First-principles data

NaBiS2 (Pm)
functional: WC
cell volume V (4 atoms): 94.30 Å³